{"formula": "NdTiTe3", "sg": "Pnma", "xc": "r2SCAN+rVV10", "remark": "4f moments left out", "net moment [μB/formula unit]": 1.0}
{"formula": "Ru5ZnAl7", "sg": "Cmmm", "xc": "r2SCAN", "magnetic moment [μB per formula unit]": 0.00}
{"formula": "GdO(OH)", "sg": "R3m", "xc": "r2SCAN+rVV10", "net magnetic moment per formula unit [μB]": 0.00}
{"formula": "chalcopyrite CdSnP2", "xc": "r2SCAN", "net moment per formula unit [μB]": 0.00}